First-principles data

- CoNi3Pt8 (Pm-3m, #221): SevenNet-0 (machine-learned potential) volume of the unit cell 190.5 Å³, number of atoms in the cell 12
- ordered Nb0.5Ta0.5Al3 (Cmmm, #65): MACE-MPA-0 (machine-learned potential) volume of the conventional unit cell 245.3 Å³, number of atoms in the cell 16
- rock-salt PbSe (Fm-3m): DFT-HSE06 volume of the conventional unit cell (8 atoms) 234.8 Å³
- ZrNbGa4 (C2/m, #12): DFT-r2SCAN volume of the conventional unit cell 404.6 Å³, number of formula units Z 4, volume per atom 16.86 Å³
- Cu3MoCl6 (P31m, #157): r2SCAN+rVV10 cell volume V 427.8 Å³, number of atoms in the cell 20
- In4P3As (P-43m): DFT-PBEsol volume of the conventional unit cell 208.6 Å³, number of formula units Z 1
- ordered InP0.2As0.4Sb0.4 (Imm2, #44): DFT-PBEsol volume of the conventional unit cell (20 atoms) 599.7 Å³
- ZrNb5 (P4/mmm, #123): DFT-r2SCAN volume of the unit cell (6 atoms) 113.2 Å³
- TaRuRhAl (P4mm, #99): DFT-r2SCAN cell volume (Z = 1) 58.22 Å³
- As2S2Se (R-3m, #166): vdW-DF-cx volume of the unit cell (hexagonal axes) 321.2 Å³, number of atoms in the cell 15, volume per atom 21.41 Å³
- TaNb2W4Ti (R-3m): DFT-r2SCAN unit cell volume (hexagonal axes) 398.1 Å³, number of atoms in the cell 24, volume per atom 16.59 Å³
- double perovskite barium zinc tungstate: DFT-r2SCAN volume of the unit cell 536.6 Å³, number of atoms in the cell 40, volume per atom 13.42 Å³